PET-MAD-S 1.6 (machine-learned potential) run on Ag3C3N3TeS2 (space group Cm) finished: unit-cell volume = 599.2 Å³, number of formula units Z = 2
GGA-PBEsol run on ZnGeSe (space group P3m1) finished: unit cell volume (Z = 1) = 57.08 Å³
SevenNet-l3i5+D3(BJ) (machine-learned potential) run on Ag2InGaTe4 (space group I-4) finished: volume of the conventional unit cell = 508.7 Å³, number of atoms in the cell = 16
r²SCAN run on AgSc16Mo7O48 (space group Fmmm) finished: unit cell volume (288 atoms) = 3375 Å³
MACE-MPA-0 (machine-learned potential) run on Cd5S3Se2 (space group R3m) finished: volume of the unit cell (hexagonal axes) = 834.9 Å³, number of formula units Z = 3
rev-vdW-DF2 run on SmOBr (space group P4/nmm) finished: unit cell volume = 119.7 Å³, number of formula units Z = 2
r²SCAN run on Li2Pb5 (space group P4/mbm) finished: volume of the conventional unit cell (Z = 2) = 376.2 Å³
r²SCAN run on Ni6GaAs (space group P4/mmm) finished: unit cell volume = 88.56 Å³, number of atoms in the cell = 8
GGA-PBEsol run on BaCaSr2Cd4 (space group Pm) finished: cell volume = 286.2 Å³, number of formula units Z = 1
GGA-PBEsol run on Ru3Ni3GeSi5 (space group P4mm) finished: unit cell volume (12 atoms) = 148.7 Å³, volume per atom = 12.39 Å³
LC-ωPBE run on Y2Ga2AlN5 (space group R3m) finished: unit-cell volume (hexagonal axes, Z = 3) = 406.4 Å³
GGA-PBE run on cubic perovskite SrSnO3 finished: cell volume = 69.35 Å³, number of formula units Z = 1
r2SCAN+rVV10 run on Ag3InF7 (space group C2/c) finished: conventional cell volume = 657.4 Å³, number of atoms in the cell = 44, volume per atom = 14.94 Å³
MACE-MPA-0 (machine-learned potential) run on Ti4In2SiO (space group P-3m1) finished: volume of the conventional unit cell = 129.1 Å³, number of atoms in the cell = 8
r2SCAN+rVV10 run on PdSiS3 (space group C2/m) finished: volume of the unit cell (Z = 4) = 414.6 Å³, volume per atom = 20.73 Å³
GGA-PBE run on TiSiN2O (space group Cm) finished: volume of the conventional unit cell (20 atoms) = 266.5 Å³
SevenNet-0 (machine-learned potential) run on Ag2In2SeSTe2 (space group C2) finished: unit-cell volume = 497.4 Å³, number of formula units Z = 2
PET-MAD-S 1.6 (machine-learned potential) run on Ca2AgMg (space group P21/m) finished: conventional cell volume (8 atoms) = 232.5 Å³, volume per atom = 29.06 Å³
r²SCAN run on La2GaSn8 (space group P4/mmm) finished: unit cell volume (Z = 1) = 307.8 Å³
GGA-PBEsol run on CaO (space group P6_3/mmc) finished: cell volume V (Z = 2) = 54.31 Å³
r2SCAN+rVV10 run on Zn(OH)Br (space group P21) finished: unit cell volume = 272.0 Å³, number of formula units Z = 4
r²SCAN run on V2(BO3)(CO3) (space group P2/c) finished: cell volume V = 185.4 Å³, number of formula units Z = 2
HSE run on TaW3Si8 (space group Pmmm) finished: conventional cell volume = 163.4 Å³, number of formula units Z = 1, volume per atom = 13.62 Å³
PET-OMat-S (machine-learned potential) run on NiCu2 (space group Fm-3m) finished: cell volume V (Z = 4) = 163.0 Å³